{"formula": "Ca[B(OH)4]2·2H2O", "sg": "P2/c", "case": "holes", "xc": "HSE06+SOC", "thermopower at 300 K for a doping level of 1e+18 cm⁻³ [μV K⁻¹]": 683, "thermopower at 300 K for a doping level of 1e+19 cm⁻³ [μV K⁻¹]": 485, "thermopower at 300 K for a doping level of 1e+20 cm⁻³ [μV K⁻¹]": 290, "thermopower at 300 K for a doping level of 1e+21 cm⁻³ [μV K⁻¹]": 122}
{"formula": "ordered InP0.4Sb0.6", "sg": "Imm2, No. 44", "xc": "r²SCAN", "density [g/cc]": 5.350, "mean nearest-neighbour distance [Å]": 2.648, "lattice parameter a [Å]": 4.445, "b [Å]": 22.23, "cell parameter along the c axis [Å]": 6.290, "⟨d⟩ from the P site to its 4 NNs [Å]": 2.597}
{"formula": "hexagonal MoSe2(0001)/trigonal CaMg2Sb2(10-11)", "xc": "r²SCAN+rVV10", "ideal work of separation [J/m^2]": 0.35, "minimum interfacial distance [Å]": 2.81, "interface dipole potential [eV]": 0.28}
{"formula": "ordered GeS0.5Te0.5", "sg": "R3m, No. 160", "case": "+0.75% biaxial strain in the (0001) plane", "xc": "MACE-MPA-0 (machine-learned potential)", "lowest ω_opt(Γ) (< 0 if imaginary) [cm^-1]": 62.89}
{"formula": "Cr1 K3 S4", "sg": "Fmm2, No. 42", "xc": "r²SCAN+rVV10", "density of states at the Fermi energy [per eV per atom]": 0.59}
{"formula": "SrMg4In8", "sg": "I4/mmm", "xc": "r²SCAN", "rigidity modulus [GPa]": 13.7, "elastic modulus (E) [GPa]": 37.0, "Poisson's ratio": 0.35, "density [g/cc]": 5.59, "bulk modulus B [GPa]": 42.0, "universal anisotropic index": 0.06}
{"formula": "Al1 F1 O4 Sr3", "sg": "I4/mcm, No. 140", "case": "(101) face, a half layer of O2F termination above Sr, O, SrAl, O, Sr, O2F and Sr, from the bulk band edges", "xc": "r²SCAN", "surface IP [eV]": 5.27}
{"formula": "Ba1 Pt1 Si1 Sn2", "sg": "I4mm, No. 107", "xc": "r²SCAN", "CIELAB lightness": 78, "a* value": -1, "CIELAB b*": -2, "CIELAB chroma": 2}
{"formula": "tin monoxide", "sg": "Pca21, No. 29", "case": "ion: O, by: vacancy, directions: 1", "xc": "a learned potential (on structures that it relaxed and DFT didn't)", "remark": "here with no correction for the supercell's size", "Em(V_O) along the lowest-barrier path (MLIP) [eV]": 0.28}
{"formula": "Ir1 La3 O1", "sg": "Pnma, No. 62", "xc": "r²SCAN", "bulk modulus B0 [GPa]": 76}
{"formula": "Ir(001) on Ta2B(101) (CuAl2 structure)", "xc": "r²SCAN+rVV10", "separation between the metal and substrate slabs [Å]": 1.69}
{"formula": "D03 LaMg3", "xc": "r²SCAN", "frequency of the strongest Raman-active phonon [cm^-1]": 188}
{"formula": "Al1 Cr1 Mn8 Ta2", "sg": "Cm, No. 8", "xc": "r²SCAN", "electric field gradient Vzz at Cr [×10²¹ V/m²]": 1.48, "EFG asymmetry parameter η at the Cr site": 0.26, "modulus of the chromium nuclear quadrupole coupling e²Qq/h [MHz]": 5.36, "highest ν_NQR(Cr) [MHz]": 2.71, "electric field gradient Vzz at Al [×10²¹ V/m²]": -0.83, "EFG asymmetry parameter η at the Al site": 0.23}
{"formula": "Au1 H5 K2", "sg": "I4mm, No. 107", "xc": "HSE", "calculated Eg (direct) [eV]": 2.60, "calculated band-gap energy (incl. SOC) [eV]": 2.51, "calculated SOC-corrected minimum direct gap [eV]": 2.61}
{"formula": "Am1 Ba1 Fe2 O5", "sg": "P4/mmm, No. 123", "xc": "r²SCAN+U", "absolute value of the spin moment μS at the Fe site (SOC included) [μ_B]": 3.65, "absolute value of the spin moment μS at the Am site (SOC included) [μ_B]": 5.33}
{"formula": "Ga4 Se7 Sr1", "sg": "Pmn21, No. 31", "xc": "HSE", "calculated energy band gap [eV]": 2.75}